{"compound": "orthorhombic C13H11ClCuN3", "space_group": "Cmc2_1, no. 36", "method": "r2SCAN+rVV10", "cell volume [Å³]": 1134, "number of formula units Z": 4}
{"compound": "cubic NiSeS", "space_group": "P2_13, no. 198", "method": "BEEF-vdW", "unit cell volume [Å³]": 199.9, "number of atoms in the cell": 12}
{"compound": "monoclinic gallium orthovanadate", "space_group": "P2/c, no. 13", "method": "MACE-MPA-0 (machine-learned potential)", "unit-cell volume (Z = 2) [Å³]": 121.6}
{"compound": "cubic cobalt metal", "space_group": "Fd-3m, no. 227", "method": "MACE-MPA-0 (machine-learned potential)", "unit cell volume [Å³]": 276.2, "number of atoms in the cell": 24}
{"compound": "KTlOF2", "space_group": "P4/mmm", "method": "r2SCAN", "unit cell volume [Å³]": 85.30, "number of atoms in the cell": 5}
{"compound": "orthorhombic TiZrN2I2", "space_group": "Pmm2, no. 25", "method": "optB88-vdW", "conventional cell volume [Å³]": 137.8, "number of atoms in the cell": 6}
{"compound": "trigonal BiHgAs", "space_group": "P3m1, no. 156", "method": "r2SCAN+rVV10", "volume of the conventional unit cell (Z = 1) [Å³]": 82.17}
{"compound": "rock salt magnesium monoxide", "method": "MACE-MPA-0 (machine-learned potential)", "unit-cell volume (8 atoms) [Å³]": 77.12}
{"compound": "monoclinic ZrLi2Na2O4", "space_group": "C2/m, no. 12", "method": "LDA", "unit-cell volume [Å³]": 209.2, "number of atoms in the cell": 18}
{"compound": "rhombohedral AlPt2La", "space_group": "R-3m, no. 166", "method": "PET-OMAD-S (machine-learned potential)", "unit-cell volume (hexagonal axes, 12 atoms) [Å³]": 246.4}
{"compound": "tetragonal In2AsSb2P5", "space_group": "I-4m2, no. 119", "method": "PBEsol", "unit cell volume [Å³]": 470.6, "number of atoms in the cell": 20}
{"compound": "trigonal Cu5NiRu2", "space_group": "P3m1, no. 156", "method": "r2SCAN", "unit-cell volume [Å³]": 96.93, "number of formula units Z": 1}
{"compound": "rock salt niobium(III) nitride", "method": "AM05", "unit cell volume (8 atoms) [Å³]": 84.32}
{"compound": "tetragonal ZrFe4Si3", "space_group": "P4/mmm, no. 123", "method": "SevenNet-0 (machine-learned potential)", "unit cell volume [Å³]": 95.22, "number of formula units Z": 1}
{"compound": "rhombohedral barium hexafluorohafnate", "space_group": "R-3m, no. 166", "method": "r2SCAN+D3(BJ)-ATM", "unit cell volume (hexagonal axes, Z = 3) [Å³]": 367.0}
{"compound": "Hf4NbC4N", "space_group": "I4/m", "method": "r2SCAN", "conventional cell volume (20 atoms) [Å³]": 241.2, "volume per atom [Å³]": 12.06}
{"compound": "thortveitite-type scandium digermanate", "space_group": "C2/m, no. 12", "method": "PET-MAD-S 1.6 (machine-learned potential)", "unit cell volume (22 atoms) [Å³]": 274.4}
{"compound": "VS", "space_group": "Fm-3m", "method": "LDA", "remark": "not the ground state", "conventional cell volume (8 atoms) [Å³]": 107.6, "volume per atom [Å³]": 13.45}
{"compound": "rhombohedral PtIr2Sc4", "space_group": "R-3m, no. 166", "method": "PBEsol", "volume of the unit cell (hexagonal axes) [Å³]": 386.1, "number of atoms in the cell": 21}
{"compound": "hexagonal PtLuP", "space_group": "P-6m2, no. 187", "method": "PET-OMAD-S (machine-learned potential)", "cell volume [Å³]": 53.55, "number of atoms in the cell": 3, "volume per atom [Å³]": 17.85}
{"compound": "La2Y2O4TeSe", "space_group": "Amm2", "method": "TM", "conventional cell volume [Å³]": 393.6, "number of formula units Z": 2}
{"compound": "triclinic Ca3Cu2As4O16", "space_group": "P1, no. 1", "method": "r2SCAN+U", "unit cell volume [Å³]": 366.8, "number of atoms in the cell": 25}
{"compound": "monoclinic ThK4O4", "space_group": "C2/m, no. 12", "method": "SevenNet-0 (machine-learned potential)", "volume of the conventional unit cell (18 atoms) [Å³]": 394.3}
{"compound": "Zr2Co2Ni", "space_group": "Immm", "method": "EAM (force field)", "unit cell volume [Å³]": 150.8, "number of atoms in the cell": 10}
{"compound": "Ti3Rh2Pd", "space_group": "P4/mmm", "method": "PBEsol", "unit-cell volume (Z = 1) [Å³]": 88.06}
{"compound": "α-Zr", "space_group": "P63/mmc", "method": "LAK", "volume of the conventional unit cell [Å³]": 49.86, "number of atoms in the cell": 2}
{"compound": "orthorhombic SrBa3", "space_group": "Pmm2, no. 25", "method": "r2SCAN", "unit-cell volume [Å³]": 254.8, "number of formula units Z": 1}
{"compound": "Ba2MgInZn2Ga4", "space_group": "C222", "method": "r2SCAN+D3(BJ)", "unit cell volume (Z = 2) [Å³]": 464.4}
{"compound": "A15 GaNb3", "method": "r2SCAN", "conventional cell volume (8 atoms) [Å³]": 137.7}
{"compound": "tetragonal Ni2PtFe5", "space_group": "I4/mmm, no. 139", "method": "PBEsol", "unit cell volume [Å³]": 186.1, "number of formula units Z": 2}
{"compound": "Hf2ZrRh", "space_group": "P4/mmm", "method": "SevenNet-0 (machine-learned potential)", "volume of the unit cell [Å³]": 79.93, "number of formula units Z": 1}
{"compound": "GeTe", "space_group": "R-3m", "method": "rVV10", "unit cell volume (hexagonal axes) [Å³]": 360.7, "number of atoms in the cell": 12}